* Br6 Co1 Ni2 (space group C2/m, monoclinic): r²SCAN+U+rVV10 M_tot (monolayer) 7 μB per formula unit, vertical distance between the top and bottom atoms of a layer 2.89 Å, lattice strain on going from bulk to free-standing monolayer 0.0 %, bulk layer spacing d 6.11 Å, closest interlayer contact distance 3.85 Å